Within r²SCAN, BaInP₂Sn in P3̄m1 is found to have a unit cell volume (Z = 2) of 279.9 Å³.
Within r²SCAN, BaGe2O5 in Cmce is found to have a unit cell volume of 786.6 Å³ and a number of formula units Z of 8.
WTe2 in Pmn21 was studied in r2SCAN+rVV10, where its cell volume V equals 315.6 Å³ and its number of atoms in the cell equals 12.
Within GGA-PBE, covellite CuS in P6₃/mmc is found to have a conventional cell volume (Z = 6) of 207.2 Å³ and a volume per atom of 17.27 Å³.
Within r²SCAN, Mn₆O in P3̄1m is found to have a unit cell volume of 69.62 Å³ and a number of atoms in the cell of 7.
Within SevenNet-0 (machine-learned potential), ilmenite CoMnO₃ is found to have a unit cell volume (hexagonal axes, 30 atoms) of 301.1 Å³.
Within GGA-PBEsol, Co₂CuY₂ in Immm is found to have a volume of the conventional unit cell of 169.7 Å³ and a number of formula units Z of 2.
Within r²SCAN, AgO in I4₁/a is found to have a cell volume (32 atoms) of 430.1 Å³ and a volume per atom of 13.44 Å³.
Within revTPSS, β′-AgZn in Pm3̄m is found to have a cell volume V of 29.58 Å³ and a number of atoms in the cell of 2.
Within MACE-MPA-0 (machine-learned potential), GeO₆Si₂ in C222 is found to have a conventional cell volume of 267.0 Å³ and a number of formula units Z of 2.
Ge₆S₅SnTe₂ in Imm2 was studied in GGA-PBEsol, where its volume of the unit cell (28 atoms) equals 624.3 Å³.
Within GGA-PBEsol, CaCd2Zn2Te5 in R3m is found to have a unit-cell volume (hexagonal axes, Z = 3) of 991.1 Å³ and a volume per atom of 33.04 Å³.
Within LDA, zinc-blende CHf in F4̄3m is found to have a volume of the unit cell of 122.1 Å³ and a number of formula units Z of 4.
Within r²SCAN, Sc3CS2 in P-3m1 is found to have a cell volume of 96.54 Å³ and a number of formula units Z of 1.
Within LDA, C₃Ge₂Si₄Zr in Imm2 is found to have a conventional cell volume (20 atoms) of 290.2 Å³.
F₃IrSn₃ in R3̄c was studied in r²SCAN, where its unit cell volume (hexagonal axes, Z = 6) equals 798.0 Å³.
Within vdW-DF-cx, WIr2Si2 in P-3m1 is found to have a cell volume V (Z = 1) of 74.58 Å³.
PtSn₄ in Ccce was studied in LDA, where its volume of the unit cell (Z = 4) equals 458.6 Å³.
Within GGA-PBE, Al₆OZr₁₀ in P3̄1m is found to have a unit cell volume (Z = 1) of 329.6 Å³.
Au₂GaTe₃ in Cc was studied in r²SCAN, where its cell volume (Z = 4) equals 719.8 Å³.
Within r2SCAN+U, Cr₅O₁₂ in Pbcn is found to have a unit cell volume (68 atoms) of 960.8 Å³.
Within r²SCAN, HfNb₂O₇ in Pa3̄ is found to have a cell volume of 777.2 Å³ and a number of formula units Z of 4.
Within r²SCAN, B₂CdO₆Pb in R3̄ is found to have a unit cell volume (hexagonal axes, 30 atoms) of 339.1 Å³.
Pd₄Pt₂TiZr in P4/mmm was studied in rev-vdW-DF2, where its cell volume equals 124.0 Å³, its number of atoms in the cell equals 8 and its volume per atom equals 15.50 Å³.